When Sr₂AlIn₃ [#8] is calculated with DFT (PBEsol), the unit cell volume is 331.7 Å³ and the number of formula units Z is 2. We ran r²SCAN+rVV10 on chalcopyrite LiInSe2 [I-42d] and found that its unit cell volume (16 atoms) is 413.3 Å³. When Sb₂PCl [#156] is calculated with PET-OMat-S (machine-learned potential), the conventional cell volume (12 atoms) is 332.1 Å³. We ran DFT (r2SCAN) on LiPaUO₆ [#12] and found that its volume of the conventional unit cell is 448.2 Å³ and its number of formula units Z is 4. We ran DFT (PBEsol) on PdNi2 [Fmmm] and found that its conventional cell volume is 142.7 Å³ and its number of formula units Z is 4. When InGaAlP₃ [#156] is calculated with DFT (PBEsol), the unit cell volume (6 atoms) is 131.5 Å³. When Ti₃Se₂ [#139] is calculated with BEEF-vdW, the cell volume (Z = 2) is 193.7 Å³. We ran DFT (PBEsol) on CuSbSe₂ [#156] and found that its unit cell volume is 100.3 Å³, its number of atoms in the cell is 4 and its volume per atom is 25.07 Å³.